Compound, Symmetry, Functional, Result
Cd2SnSiAs4, I-42m, PET-MAD-S 1.6 (machine-learned potential), cell volume V (16 atoms) 418.4 Å³; volume per atom 26.15 Å³
Hf2CO2, P-3m1, r2SCAN+rVV10, conventional cell volume (Z = 1) 57.90 Å³